Simulation summary

r²SCAN gives PdNiV<sub>2</sub> in P4/mmm an energy above hull of 62 meV/atom, a cohesive energy of 4.70 eV/atom, a states at Fermi level of 0.76 per eV per atom, an unenhanced Sommerfeld coefficient of 7.20 mJ/(mol K²) and a density of 8.60 g/cm³.